First-principles data

monoclinic EuSbF$_{8}$ (#11) by r2SCAN shifted to the HSE06 gap → refractive index at 589 nm normal to the ab plane 1.45, refractive index n$_{a}$ at 589 nm 1.46, index of refraction along b at a wavelength of 589 nm 1.49
monoclinic CaGeTe$_{2}$ (#6) by HSE06 → theoretical E$_{gap}$ 1.32 eV
monoclinic NbCe$_{2}$KO$_{6}$ (#12) by r2SCAN+U shifted to the HSE06 gap → direct-transition absorption onset at α = 1 × 10⁴ cm⁻¹ 2.87 eV, theoretical E$_{onset}$ − E$_{g}$ 0.04 eV, direct-transition absorption onset at α = 10 × 10⁴ cm⁻¹ 6.20 eV, α at 589 nm (direct transitions only) 0.00 per μm, η$_{max}$ of an ideal 0.5 μm thick solar cell (direct transitions only) 5.8 %
monoclinic Zn$_{8}$Ag$_{23}$Mg$_{16}$ (#3), without spin polarization by r2SCAN → theoretical E$_{gap}$ 0.00 eV
Ti2PdZn3 (Fmmm) by r2SCAN → plasma frequency 2.30 eV, Fermi velocity v$_{F}$ (rms) 2.02 ×10⁵ m/s, product of electrical resistivity ρ and carrier mean free path λ 21.5 ×10⁻¹⁶ Ω m², lowest plasma frequency ω$_{p}$ 1.82 eV, largest principal plasma frequency 2.95 eV, resistivity–mean free path product along the best axis 14.0 ×10⁻¹⁶ Ω m²
rhombohedral NaGeP (#160) by LDA → Debye temperature from elastic constants 351.3 K
a-Al$_{0.69}$Hf$_{0.31}$O$_{1.204}$N$_{0.301}$ by r2SCAN+rVV10 (remark: a learned potential made the glass) → dens. 5.66 g/cc
orthorhombic ordered GeSe$_{0.75}$S$_{0.25}$ (#31) by r2SCAN (remark: signs depend on the cell's orientation) → nonlinear optical coefficient d$_{33}$ -709 pm/V, nonlinear optical coefficient d$_{31}$ 306 pm/V, nonlinear optical coefficient d$_{32}$ 34.6 pm/V
tetragonal AgDySe$_{2}$ (#109) by r2SCAN (remark: 4f levels left out) → linear pressure coefficient of E$_{g}$ 4.7 meV/GPa, theoretical volume deformation potential of the band gap a$_{V}$ -0.25 eV, K 53.7 GPa
monoclinic CoCaSrN$_{2}$ (#12) by r2SCAN → magnetic moment 0.00 μB per atom
monoclinic Cs$_{2}$H$_{2}$Po (#15) by r2SCAN+rVV10 shifted to the HSE06 gap → direct-transition absorption onset at α = 1 × 10⁴ cm⁻¹ 3.48 eV, theoretical E$_{onset}$ − E$_{g}$ 0.28 eV, direct-transition absorption onset at α = 10 × 10⁴ cm⁻¹ 3.66 eV, α at 589 nm (direct transitions only) 0.00 per μm, η$_{max}$ of an ideal 0.5 μm thick solar cell (direct transitions only) 1.3 %
rhombohedral ordered Zr$_{0.75}$Ti$_{0.25}$N (#166) by r2SCAN → colour parameter L* 94, a* (CIELAB colour) -3, b* (CIELAB color) 17, CIELAB chroma C* 17
α-quartz GeO2 (P3121), Hf on Ge's site next to P on Ge's site by HSE06 (remark: the host may rearrange around Hf_Ge–P_Ge(-1); the host may rearrange around P_Ge(-1)) → binding energy E$_{b}$ (Hf$_\text{Ge}^{×}$ + P$_\text{Ge}$′ -> (Hf$_\text{Ge}$–P$_\text{Ge}$)′, positive means attraction) 0.80 eV
hexagonal Al$_{3}$V$_{12}$C$_{8}$ (#193) by r2SCAN → cell volume per atom 10.8 Å3/atom
cubic InAg (#221) by r2SCAN+rVV10 → cell volume per atom 20.2 Å3/atom
Pb3Cd2S3Te2 (R3m), +1.5% uniaxial strain along [1-100] by r2SCAN → direction-averaged hole mass m$_{h}$ (harmonic mean) 0.484 m_e, ΔE vs. the undeformed cell 0.754 meV atom⁻¹, uniaxial normal stress (compression negative) 0.643 GPa
rhombohedral IrScBa$_{3}$O$_{6}$ (#167) by HSE06 → theoretical E$_{gap}$ 3.55 eV
tetragonal CrAc$_{3}$N$_{5}$ (#140) by r2SCAN → enthalpy of formation -1.32 eV per atom
ZrNiAl-type RuHfP by r2SCAN → bulk modulus B$_{0}$ 235 GPa
orthorhombic Ga$_{6}$Ag$_{2}$Ba (#71) by r2SCAN → DOS(E$_{F}$) 0.31 per eV per atom
orthorhombic Cu$_{3}$Pd$_{2}$Sr$_{3}$ (#63) by r2SCAN → cell volume per atom 24.0 Å3/atom
orthorhombic BaSi$_{2}$O$_{2}$N$_{2}$ (#60), carbon-on-nitrogen substitution by DD-RSH-CAM → (1+/0) donor level above the valence band 1.35 eV, (1+/0) donor level below the conduction band 4.44 eV, (0/1−) acceptor level above the valence band 3.20 eV, (0/1−) acceptor level below the conduction band 2.59 eV
rhombohedral V$_{4}$Mn$_{3}$GdO$_{12}$ (#148) by r2SCAN+U → zz component of the Gd electric-field-gradient tensor in its principal axis system -2.18 ×10²¹ V/m², η of the EFG at Gd 0.00, Gd quadrupolar coupling magnitude 66.9 MHz, position of the highest-frequency peak in the gadolinium NQR spectrum 33.5 MHz, zz component of the Mn electric-field-gradient tensor in its principal axis system 11.1 ×10²¹ V/m², η of the EFG at Mn 0.36
tetragonal Ga$_{2}$AuHf (#123) by r2SCAN → DOS(E$_{F}$) 0.32 per eV per atom